[r2SCAN+D4] BaHBrCl [No. 6], -0.5% isotropic strain within the (001) plane: energy relative to the unstrained structure = 0.193 meV atom⁻¹, mean biaxial stress (tension positive) = -0.204 GPa
[MACE-MPA-0 (machine-learned potential)] AlInSc2N4 [No. 6], -1% [010] uniaxial strain: energy relative to the unstrained structure = 0.598 meV atom⁻¹, σ (uniaxial, tension positive) = -1.430 GPa
[r²SCAN] MgO [No. 225], -2% [001] uniaxial strain: energy relative to the unstrained structure = 3.409 meV atom⁻¹, σ (uniaxial, tension positive) = -6.275 GPa
[EAM (force field)] D022 Al3Ta, +1% isotropic strain within the (001) plane: energy relative to the unstrained structure = 1.068 meV atom⁻¹, mean biaxial stress (tension positive) = 0.954 GPa
[PET-MAD-S 1.6 (machine-learned potential)] ZnMg5S2Te4 [No. 156], +1.2% isotropic strain within the (0001) plane: energy relative to the unstrained structure = 1.977 meV atom⁻¹, mean biaxial stress (tension positive) = 0.914 GPa
[PET-OMat-S (machine-learned potential)] Al2PSb [I-42d], -1.6% uniaxial strain along [100]: energy relative to the unstrained structure = 1.299 meV atom⁻¹, σ (uniaxial, tension positive) = -1.034 GPa
[PET-MAD-S 1.6 (machine-learned potential)] rhombohedral Al4C3 [No. 166], -1% isotropic strain within the (10-10) plane: energy relative to the unstrained structure = 2.427 meV atom⁻¹, mean biaxial stress (tension positive) = -3.406 GPa
[rigid-ion Morse (force field)] MgSiO3 post-perovskite, +1.2% [100] uniaxial strain: energy relative to the unstrained structure = 1.557 meV atom⁻¹, σ (uniaxial, tension positive) = 4.729 GPa
[r²SCAN] InAgGeSe4 [No. 82], [001] axis strained by +1.5%, remaining dimensions unchanged: energy relative to the unstrained structure = 0.864 meV atom⁻¹, σ (uniaxial, tension positive) = 0.681 GPa
[PET-OMat-S (machine-learned potential)] CdLi2STe [No. 156], +4.5% (0001) biaxial strain, out-of-plane dimension fixed: energy relative to the unstrained structure = 20.14 meV atom⁻¹, mean biaxial stress (tension positive) = 2.859 GPa
[r²SCAN] BiNa2CsBr6 [No. 146], -2.4% isotropic strain within the (0001) plane: energy relative to the unstrained structure = 3.554 meV atom⁻¹, mean biaxial stress (tension positive) = -0.698 GPa
[AM05] ordered AgBr0.2I0.8 [No. 139], +2% isotropic strain within the (110) plane: energy relative to the unstrained structure = 4.612 meV atom⁻¹, mean biaxial stress (tension positive) = 1.278 GPa
[optPBE-vdW] SrAg2SnS3Se [P1], -0.75% uniaxial strain along [010]: energy relative to the unstrained structure = 0.148 meV atom⁻¹, σ (uniaxial, tension positive) = -0.206 GPa
[r²SCAN] Al3In5P4Sb4 [No. 160], +1.6% isotropic strain within the (0001) plane: energy relative to the unstrained structure = 5.320 meV atom⁻¹, mean biaxial stress (tension positive) = 1.849 GPa
[r2SCAN+D4] Mg2SiO4 [Fd-3m], +2% biaxial strain in the (110) plane: energy relative to the unstrained structure = 9.421 meV atom⁻¹, mean biaxial stress (tension positive) = 7.901 GPa
[vdW-DF3-opt2] LaH2I [No. 164], [11-20]–[0001] shear strain: +3.6%: energy relative to the unstrained structure = 0.738 meV atom⁻¹, τ = 0.312 GPa